[DFT (r2SCAN)] tetragonal BaLaMgRuO6 (I-4): energy above hull = 14 meV/atom, cohesive energy = 5.76 eV/atom, density = 6.53 g/cm³
[r²SCAN+U] triclinic Ag2MnAuCl8 (P-1): energy above hull = 33 meV/atom, density = 4.34 g/cm³, formation energy with spin-orbit coupling = -0.770 eV/atom
[DFT (r2SCAN)] monoclinic TlBa2RuO6 (C2/m): energy above hull = 0.0 meV/atom, cohesive energy = 4.87 eV/atom, density = 7.74 g/cm³, formation energy with spin-orbit coupling = -1.907 eV/atom
[r²SCAN+U+rVV10] monoclinic CsSrVI6 (C2): energy above hull = 94 meV/atom, density = 3.93 g/cm³, formation energy with spin-orbit coupling = -1.221 eV/atom
[r²SCAN+U] monoclinic Li6MnFe(CO3)2(PO4)2 (Pm): energy above hull = 57 meV/atom, density = 2.86 g/cm³
[r²SCAN+rVV10] C13H20BNO2 (P-1): energy above hull = 149 meV/atom, cohesive energy = 4.68 eV/atom, density = 1.31 g/cm³
[r²SCAN+U] rhombohedral MgMnSc2O6 (R-3): energy above hull = 92 meV/atom, density = 4.17 g/cm³
[r²SCAN+rVV10] orthorhombic Cs3Pb2I4Cl3 (Imm2): energy above hull = 41 meV/atom, cohesive energy = 3.05 eV/atom, density = 4.40 g/cm³, formation energy with spin-orbit coupling = -1.478 eV/atom
[r²SCAN+rVV10] orthorhombic C5H9O4PS (Pna21): energy above hull = 205 meV/atom, cohesive energy = 4.43 eV/atom, density = 1.75 g/cm³
[DFT (r2SCAN)] Li2CaPbF8 (I-4): energy above hull = 5 meV/atom, cohesive energy = 4.29 eV/atom, density = 4.88 g/cm³, formation energy with spin-orbit coupling = -3.007 eV/atom
[DFT (r2SCAN)] Rb2Cd2TeO6 (C2/m): energy above hull = 0.0 meV/atom, cohesive energy = 3.54 eV/atom, density = 5.59 g/cm³, formation energy with spin-orbit coupling = -1.450 eV/atom
[DFT (r2SCAN)] monoclinic Na2MgThS4 (P2/m): energy above hull = 40 meV/atom, cohesive energy = 4.52 eV/atom, density = 3.96 g/cm³, formation energy with spin-orbit coupling = -1.819 eV/atom
[r²SCAN+rVV10] monoclinic (CH3NH3)2NaRuBr6 (C2/m): energy above hull = 47 meV/atom, cohesive energy = 3.43 eV/atom, density = 3.34 g/cm³
[r²SCAN+rVV10] triclinic C5H9NS2 (P-1): energy above hull = 99 meV/atom, cohesive energy = 4.27 eV/atom, density = 1.42 g/cm³
[r²SCAN+rVV10] monoclinic Tl3Bi2NpS6 (C2/m): energy above hull = 10 meV/atom, cohesive energy = 3.79 eV/atom, density = 7.49 g/cm³, formation energy with spin-orbit coupling = -0.721 eV/atom
[r²SCAN+U] tetragonal Rb3Cu2F7 (I4/mmm): energy above hull = 24 meV/atom, density = 4.60 g/cm³
[r²SCAN+rVV10] monoclinic Bi3PSe3 (P21/m): energy above hull = 69 meV/atom, cohesive energy = 3.00 eV/atom, density = 7.29 g/cm³, formation energy with spin-orbit coupling = -0.147 eV/atom
[r²SCAN+rVV10] monoclinic SnBr4·5H2O (C2/c): energy above hull = 0.0 meV/atom, cohesive energy = 3.37 eV/atom, density = 3.28 g/cm³, formation energy with spin-orbit coupling = -1.015 eV/atom
[r²SCAN+rVV10] monoclinic K2Pd2UTe4 (C2/m): energy above hull = 41 meV/atom, cohesive energy = 3.87 eV/atom, density = 6.47 g/cm³, formation energy with spin-orbit coupling = -0.894 eV/atom
[r²SCAN+rVV10] triclinic C16H14CdO7 (P-1): energy above hull = 185 meV/atom, cohesive energy = 5.08 eV/atom, density = 2.11 g/cm³
[r²SCAN+rVV10] monoclinic Cs3Ac2NpSe6 (C2/m): energy above hull = 6 meV/atom, cohesive energy = 4.59 eV/atom, density = 5.88 g/cm³, formation energy with spin-orbit coupling = -1.977 eV/atom
[r²SCAN+rVV10] C14H24N2O16S2 (P-1): energy above hull = 138 meV/atom, cohesive energy = 4.57 eV/atom, density = 1.73 g/cm³
[r²SCAN+rVV10] monoclinic CaOsBr6 (C2/m): energy above hull = 71 meV/atom, cohesive energy = 3.39 eV/atom, density = 4.28 g/cm³, formation energy with spin-orbit coupling = -0.924 eV/atom
[DFT (r2SCAN)] Ca2TaN3 (Cmce): energy above hull = 108 meV/atom, cohesive energy = 5.79 eV/atom, density = 5.37 g/cm³, formation energy with spin-orbit coupling = -1.371 eV/atom